First-principles data

| Crystal | Symmetry | Functional | Result |
|---|---|---|---|
| Bi2Cd | P-3m1 | mBEEF | unit-cell volume (Z = 1) 92.36 Å³ |
| VLi3O4 | I-42m | LDA+U | volume of the conventional unit cell 159.3 Å³; number of atoms in the cell 16 |
| La3FeGe5 | C2/m | r²SCAN | unit-cell volume (36 atoms) 840.6 Å³ |
| rhombohedral KIO3 | - | r2SCAN+rVV10 | unit cell volume (hexagonal axes, 15 atoms) 258.2 Å³; volume per atom 17.21 Å³ |
| CuInSe2 | R-3m | MACE-MPA-0 (machine-learned potential) | volume of the unit cell (hexagonal axes) 249.5 Å³; number of atoms in the cell 12 |
| In2AsSb | P-4m2 | SCAN | unit-cell volume 124.7 Å³; number of atoms in the cell 4 |
| CuNO3 | R-3c | r²SCAN | volume of the conventional unit cell (hexagonal axes, Z = 6) 297.3 Å³; volume per atom 9.910 Å³ |
| K3SbSe4 | Cmc21 | GGA-PBE | volume of the conventional unit cell 1095 Å³; number of atoms in the cell 32; volume per atom 34.22 Å³ |
| H2InBr5 | P1 | r2SCAN+D3(BJ) | unit-cell volume 228.9 Å³; number of atoms in the cell 8 |
| ZnP2 | I4122 | PET-OMAD-S (machine-learned potential) | conventional cell volume (Z = 4) 215.7 Å³; volume per atom 17.98 Å³ |
| TaCuO3 | C2/m | r²SCAN | volume of the conventional unit cell 549.6 Å³; number of formula units Z 8 |
| SrBaF4 | R-3m | SevenNet-0+D3(BJ) (machine-learned potential) | unit-cell volume (hexagonal axes) 333.0 Å³; number of formula units Z 3 |
| Be2Sb2O7 | P-1 | r²SCAN | cell volume V (Z = 1) 112.8 Å³; volume per atom 10.25 Å³ |
| ordered CuTi2Sb0.5P2.5 | Fmm2 | r2SCAN+SOC | cell volume (48 atoms) 736.2 Å³ |
| V2P | Pnma | r²SCAN | volume of the unit cell (12 atoms) 150.5 Å³; volume per atom 12.54 Å³ |
| Pt2Ru4WTa | I4/mmm | r2SCAN+rVV10 | unit-cell volume (Z = 2) 230.8 Å³ |